DFT results

We ran HSE06 on Hf on the Ti site in Ti₂AlSn (space group P4/mmm) (1 out of 16) and found that its near-Fermi-level density of states (DOS, window half-width ≈ 0.4 eV) is 0.473 states/eV per atom.

When Pt substituting for Au (site 1 of 2) in Ba8RhAu4 (space group R-3m) (1 in 8) is calculated with PBEsol, the near-Fermi-level density of states (DOS, window half-width ≈ 0.4 eV) is 0.704 states/eV per atom.

When Mg on the Ag site (next to 12 Ag) in Ag₃Cu₄ (space group R3̄m) (doped with 8.33% magnesium) is calculated with PBEsol, the near-Fermi-level density of states (DOS, window half-width ≈ 0.4 eV) is 0.283 states/eV per atom.

We ran r2SCAN on Rh on the Co site in FeCoAl₂ (space group P4/mmm) (1 out of 8) (remark: doubtful) and found that its near-Fermi-level density of states (DOS, window half-width ≈ 0.4 eV) is 0.499 states/eV per atom, its spin polarization P close to the Fermi level is -50.07 %, its total spin moment ms of the cell is 6.826 Bohr magnetons and its highest spin moment of any atom is 1.790 Bohr magnetons.